At the r²SCAN level, Zr3Os3BeSi2 in P-62m shows a volumetric mass density of 11.03 g cm⁻³, a formation energy ΔEcp relative to the most competing phases of -53 meV atom⁻¹, a cohesive energy of 6.91 eV/atom and a N(EF) of 0.19 per eV per atom.
At the r²SCAN level, LiAl7Si2N10 in Pca21 shows a volumetric mass density of 3.20 g cm⁻³, a formation energy ΔEcp relative to the most competing phases of 14 meV atom⁻¹ and a cohesive energy of 5.72 eV/atom.